Calculations on CuGa11Se30 (P1, triclinic) with r²SCAN+rVV10 yield a mass density of 5.04 g/cm³, a decomposition energy (negative if stable) of 48 meV/atom and a cohesive energy of the solid of 3.24 eV per atom.